Crystal; Space group; Functional; Result
LuNbSi; P4/nmm, No. 129; PET-OMat-S (machine-learned potential); "cell volume 119.8 Å³; number of formula units Z 2"
elpasolite Cs2NaLuCl6; -; PET-MAD-S 1.6 (machine-learned potential); "cell volume 1202 Å³; number of atoms in the cell 40"
CaTi2Ir2; I4/mmm, No. 139; GGA-PBEsol; cell volume (Z = 2) 189.9 Å³
Ni3Cu3Ga2; Pmmm, No. 47; BEEF-vdW; "cell volume (8 atoms) 97.58 Å³; volume per atom 12.20 Å³"
CsLiI2; P-3m1; GGA-PBE; "cell volume 164.7 Å³; number of formula units Z 1"
Tl2Ti2O7; C2/m, No. 12; SCAN+rVV10; cell volume (22 atoms) 318.4 Å³
Ba2ZnWO6; Fm-3m, No. 225; HSE; "cell volume (40 atoms) 535.5 Å³; volume per atom 13.39 Å³"
GeSi2H4; P21/c, No. 14; r²SCAN; cell volume (Z = 4) 483.0 Å³